Task: estimate the GW (G0W0@r2SCAN) result for Ca2Sn3PbTe6 (C2).
Answer: theoretical energy band gap 1.07 eV

Q: What does HSE06 with spin–orbit coupling give for hole-type charge carriers in AlSiSe (R-3m)?
A: The peak thermoelectric power factor per relaxation time at room temperature is 6.8 ×10¹⁰ W/(m K² s), the peak thermoelectric power factor per relaxation time at 600 K is 21 ×10¹⁰ W/(m K² s) and the peak thermoelectric power factor per relaxation time at 900 K is 37 ×10¹⁰ W/(m K² s).

Q: What does r2SCAN+rVV10 give for C16H11NO3 (P-1)?
A: The electron effective mass m_e* at 15° from a is 2.3 m₀, the conduction-band effective mass at 9° from the normal to the (001) plane is 3.5 m₀ and the electron effective mass at 19° from the b axis is 6.5 m₀.

Task: estimate the r2SCAN+rVV10 result for C(0001) [P63/mmc]/CaMoO4(001) [I41/a].
Answer: shortest nearest-neighbor distance across the interface 2.98 angstrom and potential step due to the interface dipole -0.14 eV

Q: What does HSE06 hybrid DFT give for La2MnScS6 (P21/c)?
A: The theoretical energy band gap is 0.81 eV.

Q: What does r2SCAN meta-GGA give for K2LiTaO4 (I-4)?
A: The K 3p orbital occupancy per atom is 6.0, the K 3p-band center vs. VBM (occupied states) is -11.58 eV, the Ta 5d orbital occupancy per atom is 2.6, the Ta 5d-band center vs. VBM (occupied states) is -2.16 eV, the O 2p orbital occupancy per atom is 5.0 and the O 2p-band center vs. VBM (occupied states) is -1.10 eV.

Q: What does r2SCAN and r2SCAN+rVV10 give for CuZn2GaTe4 (I-42m) (remark: signs depend on the cell's orientation)?
A: The lattice contribution to the linear electro-optic coefficient r63 is -0.25 pm/V and the lattice contribution to the linear electro-optic coefficient r41 is -0.07 pm/V.

Task: estimate the r2SCAN meta-GGA result for Na3BiMg2O6 (C2/m).
Answer: main component V_zz of the EFG tensor at Bi 8.89 ×10²¹ V/m², EFG asymmetry parameter η at the Bi site 0.14, absolute value of the nuclear quadrupole coupling constant of bismuth 90.7 MHz, frequency of the uppermost Bi NQR line 15.1 MHz, main component V_zz of the EFG tensor at Mg 0.65 ×10²¹ V/m² and EFG asymmetry parameter η at the Mg site 0.06

Task: estimate the r2SCAN meta-GGA result for TaTi glass (atomic ratio Ta:Ti = 51:49) (remark: a learned potential made the glass; some cells are partly ordered; this method failed its lab check).
Answer: total thermal conductivity κ_tot at 100 K 2.02 W m⁻¹ K⁻¹, total thermal conductivity κ_tot at 150 K 2.88 W m⁻¹ K⁻¹, total thermal conductivity κ_tot at 200 K 3.72 W m⁻¹ K⁻¹, total thermal conductivity κ_tot at 250 K 4.56 W m⁻¹ K⁻¹, total thermal conductivity κ_tot at 400 K 7.08 W m⁻¹ K⁻¹ and total thermal conductivity κ_tot at 500 K 8.80 W m⁻¹ K⁻¹

Q: What does r2SCAN+rVV10 give for Y3Se2 (R-3m)?
A: The nearest-neighbour bond length d(Y–Se) is 2.85 angstrom.

Task: estimate the DFT (PBEsol) result for V2WN3 (P3) (+2% (0001) biaxial strain).
Answer: density of states N(E) averaged over approximately E_F ± 0.4 eV 0.647 states/eV per atom, energy relative to the unstrained structure 15.50 meV per atom and mean in-plane stress σ_∥ (positive = tensile) 12.61 GPa

Q: What does r2SCAN+rVV10 give for NiAuBi4 (C2/c)?
A: The bare plasma frequency ω_pl is 3.86 eV, the root-mean-square Fermi velocity is 5.12 ×10⁵ m/s, the figure of merit ρ_0λ is 18.6 ×10⁻¹⁶ Ω m², the lowest free-carrier plasma energy is 3.49 eV, the largest principal plasma frequency is 4.34 eV and the resistivity–mean free path product along the best axis is 15.1 ×10⁻¹⁶ Ω m².

Q: What does r2SCAN meta-GGA give for Cu2NiS3 (Cc)?
A: The d ln μ/d ln V of the magnetic moment μ is 2.92 and the bulk modulus is 89.6 GPa.

Q: What does rev-vdW-DF2 give for Li3CuS2 (Ibam)?
A: The ΔE_f is -1.11 eV atom⁻¹.

Task: estimate the r2SCAN meta-GGA result for Ni4Ga3 (R-3).
Answer: density of electronic states at ε_F 0.52 per eV per atom

Task: estimate the r2SCAN meta-GGA result for Chevrel-phase YbMo6S8.
Answer: product of resistivity and electron mean free path along the least favourable axis 45.8 ×10⁻¹⁶ Ω m² and charge-current spin polarization P_j 14 %

Task: estimate the r2SCAN meta-GGA result for Pd3Pt4In2 (C2/m).
Answer: orbital-resolved DOS at E_F for Pd 4d (eV⁻¹ per Pd atom) 0.50, orbital-resolved DOS at E_F for Pt 5d (eV⁻¹ per Pt atom) 0.53, orbital-resolved DOS at E_F for In 5s (eV⁻¹ per In atom) 0.056 and orbital-resolved DOS at E_F for In 5p (eV⁻¹ per In atom) 0.20

Q: What does r2SCAN+rVV10 give for Rb2TcBrCl5 (I4mm)?
A: The spacing between the uppermost valence band and the next one of like spin is 0.00 eV.

Q: What does HSE12s give for Sc4AuCuAgCd (R3m) (superlattice with 1/1 periodicity)?
A: The density of states N(E) averaged over approximately E_F ± 0.4 eV is 0.560 states/eV per atom.

Q: What does r2SCAN0 give for Hf7MoO16 (Fm-3m)?
A: The mean atomic volume is 10.5 Å³ per atom.

Q: What does r2SCAN meta-GGA give for YCu11Al (C2/m)?
A: The mean atomic volume is 13.1 Å³ per atom.

Task: estimate the r2SCAN+D3(BJ) result for InSnS3 (P-31m).
Answer: mean atomic volume 24.6 Å³ per atom

Task: estimate the LDA+U+SOC result for Cd3Mn2SeTe4 (I-4m2) (remark: not the ground state).
Answer: theoretical energy band gap 0.31 eV

Q: What does r2SCAN meta-GGA give for PtGeSb (P21/c)?
A: The single-crystal elastic constant C11 is 223 GPa, the single-crystal elastic constant C12 is 64.4 GPa, the single-crystal elastic constant C13 is 72.0 GPa, the single-crystal elastic constant C22 is 282 GPa, the single-crystal elastic constant C23 is 58.1 GPa and the single-crystal elastic constant C33 is 218 GPa.

Q: What does r2SCAN shifted to the HSE06 gap give for Sr2CaOsO6 (P21/c)?
A: The long-wavelength index of refraction is 2.94, the high-frequency dielectric constant is 8.65, the Δn (long-wavelength limit) is 0.976, the birefringence value (Δn) at λ = 589 nm is 3.000 and the photon energy at which the direct absorption coefficient reaches 1 μm⁻¹ is 1.35 eV.

Task: estimate the r2SCAN meta-GGA result for LaPdIrO6 (P-31c).
Answer: E_hull 19 meV per atom, E_coh per atom 5.12 eV atom⁻¹, theoretical density 7.27 g/cc and DFT+SOC formation energy -1.548 eV atom⁻¹

Task: estimate the r2SCAN meta-GGA result for Bi6TeO12 (R-3).
Answer: theoretical volume deformation potential of the band gap a_V 2.33 eV and theoretical direct band gap deformation potential ∂E_g,dir/∂ln V 1.91 eV

Q: What does DFT (PBEsol) give for CdHgSeTe (P3m1)?
A: The lowest zone-center optical phonon frequency (negative if imaginary) is 19.13 cm⁻¹.

Task: estimate the HSE06+D3 result for Bi2Sn2Te2Se3 (P-3m1).
Answer: theoretical energy band gap 0.15 eV

Q: What does r2SCAN meta-GGA give for Fr2SeS2 (Cmc21)?
A: The mean electronic dielectric constant ε_∞ is 3.904 and the direction-averaged n(0) is 1.976.

Task: estimate the r2SCAN+SOC result for Ti4AuTl3 (P4/mmm).
Answer: mean atomic volume 18.7 Å³ per atom

Task: estimate the r2SCAN+rVV10 and r2SCAN result for CsAgBr2 (Cmcm).
Answer: strongest IR peak position 65 cm⁻¹, absolute infrared intensity of the most intense band 70.5 km/mol, total IR intensity 206 km/mol and highest polar LO phonon frequency 159 cm⁻¹